When Al5As3Se3 (Pmm2) (at 0.5 GPa) is calculated with HSE06, the theoretical minimum direct band gap is 2.089 eV and the reciprocal of the direction-averaged inverse hole effective mass is 0.941 m₀. When InBPSb (R3m) ([0001] axis strained by -1.5%, remaining dimensions unchanged) is calculated with rSCAN, the theoretical minimum direct band gap is 0.785 eV. When MgHgSe2 (Pmc21) is calculated with HSE06, the theoretical minimum direct band gap is 1.571 eV. When C14H16N2S6 (P-1) (at 4 GPa) is calculated with HSEsol, the theoretical minimum direct band gap is 1.776 eV.